First-principles data

At the PBEsol level, the barium scandium aluminum oxide BaScAl$_{2}$O$_{6}$ [R$\bar{3}$] shows a cell volume V (hexagonal axes, Z = 3) of 420.8 Å³ and a volume per atom of 14.03 Å³.
According to r2SCAN, Ti4GaP [P4/mcc] has a cell volume V (12 atoms) of 185.2 Å³.
According to SevenNet-0 (machine-learned potential), Hf$_{2}$ZrGeO$_{8}$ [C2/m] (remark: doubtful: it relaxed to a cell whose proportions differ from the given one's by over 8%) has a unit cell volume (Z = 2) of 265.5 Å³.
According to r2SCAN+SOC, the tantalum phosphide TaP [I4$_{1}$md] has a unit cell volume (Z = 4) of 125.7 Å³ and a volume per atom of 15.71 Å³.
At the PBE level, RbO3Cl [R3m] shows a volume of the conventional unit cell (hexagonal axes, 15 atoms) of 293.5 Å³.
According to CHGNet 0.3.0+D3(BJ) (machine-learned potential), LiC2HO2 [P-1] has a unit cell volume of 114.8 Å³, a number of atoms in the cell of 12 and a volume per atom of 9.569 Å³.
According to PBEsol, Ta2MnVPt4 [Cmmm] has a volume of the conventional unit cell (Z = 2) of 236.1 Å³.
According to LDA, 9R-ZnS has a unit-cell volume (hexagonal axes) of 336.8 Å³ and a number of atoms in the cell of 18.
According to rev-vdW-DF2, antifluorite Mg$_{2}$Si has a cell volume V (12 atoms) of 255.2 Å³ and a volume per atom of 21.27 Å³.
According to r2SCAN, the titanium niobium carbide TiNbC [P3m1] has a conventional cell volume of 40.77 Å³ and a number of atoms in the cell of 3.
At the PBEsol level, the Ba-Sr-Ca compound BaSr$_{4}$Ca$_{8}$ [C2/m] shows a volume of the unit cell (Z = 2) of 1177 Å³.
According to r2SCAN+rVV10, the calcium indium telluride CaInTe$_{2}$ [P4/mmm] has a conventional cell volume of 124.4 Å³ and a number of atoms in the cell of 4.
At the r2SCAN+D3(BJ) level, the tantalum tin selenide TaSnSe$_{4}$ [P$\bar{3}$m1] shows a unit-cell volume of 144.8 Å³, a number of atoms in the cell of 6 and a volume per atom of 24.14 Å³.
At the PBE level, Sc$_{2}$GeSnO$_{7}$ [Cm] shows a volume of the unit cell of 303.6 Å³ and a number of formula units Z of 2.
At the r2SCAN+rVV10 level, the thorium nickel carbide Th$_{2}$NiC$_{2}$ [I4/mmm] shows a unit cell volume (Z = 2) of 173.0 Å³.
According to BLYP, SrHI$_{3}$O$_{9}$ [P2$_{1}$/c] (remark: it relaxed far from the starting structure) has a conventional cell volume (56 atoms) of 967.1 Å³.
At the vdW-DF-cx level, Al$_{8}$As$_{5}$Sb$_{3}$ [Cm] shows a volume of the unit cell of 822.3 Å³ and a number of formula units Z of 2.
According to HSE06, Sr$_{2}$Ge$_{3}$O$_{8}$ [P$\bar{1}$] has a cell volume (13 atoms) of 168.5 Å³.
At the PBEsol level, the tin telluride SnTe [P6$_{3}$/mmc] shows a volume of the unit cell of 126.2 Å³ and a number of formula units Z of 2.
At the PBEsol level, AgAu$_{3}$Sb$_{4}$Te$_{4}$ [Cm] shows a cell volume V of 626.7 Å³ and a number of atoms in the cell of 24.
At the PBE level, ZrSiO$_{4}$ [P2] shows a volume of the conventional unit cell (18 atoms) of 338.1 Å³.
According to PBEsol, LaRu$_{2}$Ge$_{2}$N [Fmmm] has a unit cell volume of 410.4 Å³ and a number of atoms in the cell of 24.
At the r2SCAN level, the iron copper bismuth telluride Fe$_{3}$CuBi$_{4}$Te$_{4}$ [Pm] (remark: not the ground state) shows a volume of the conventional unit cell (12 atoms) of 376.9 Å³.
At the PET-MAD-S 1.6+D3(BJ) (machine-learned potential) level, the sodium aluminum oxide NaAlO$_{2}$ [P6$_{3}$/mmc] shows a cell volume of 88.10 Å³, a number of atoms in the cell of 8 and a volume per atom of 11.01 Å³.
According to r2SCAN+U, NaMnAs$_{2}$O$_{7}$ [C2] has a volume of the conventional unit cell of 268.0 Å³, a number of formula units Z of 2 and a volume per atom of 12.18 Å³.
At the PBEsol level, rock-salt LaN [Fm-3m] shows a volume of the unit cell (8 atoms) of 144.5 Å³.
According to PET-MAD-S 1.6 (machine-learned potential), the La-Pb compound La$_{3}$Pb$_{7}$ [Cmmm] has a volume of the conventional unit cell of 619.1 Å³, a number of formula units Z of 2 and a volume per atom of 30.95 Å³.
At the WC level, the yttrium indium sulfide YInS$_{2}$ [R$\bar{3}$m] shows a unit cell volume (hexagonal axes, 12 atoms) of 293.2 Å³ and a volume per atom of 24.44 Å³.
At the PBEsol level, the titanium mercury bromide Ti$_{2}$HgBr$_{4}$ [C2/m] shows a unit cell volume (Z = 2) of 391.2 Å³.
According to r2SCAN, InGa$_{5}$P$_{2}$As$_{4}$ [Pm] has a unit cell volume (Z = 1) of 273.2 Å³.
According to PBE, the iron silicide FeSi [P6/mmm] has a cell volume V of 78.17 Å³ and a number of formula units Z of 3.
At the r2SCAN level, Th3P4-type Nd$_{3}$Te$_{4}$ shows a volume of the conventional unit cell (28 atoms) of 873.0 Å³.